Simulation summary

Task: estimate the r²SCAN result for orthorhombic VFeNiIr (Pmmm, No. 47).
Answer: distance between the nearest iron and nickel atoms 2.58 Å and distance between the nearest vanadium and iridium atoms 2.58 Å

Task: estimate the r²SCAN result for a neutral Y-on-Pt antisite (5-fold site) in Y2Pt3CuGe4 (P-4m2) (30-atom cell, from the pure elements).
Answer: energy of formation 2.89 eV